Zr2Co2Ge (C2/c)
functional: DFT (r2SCAN)
theoretical VBM–CBM gap: 0.00 eV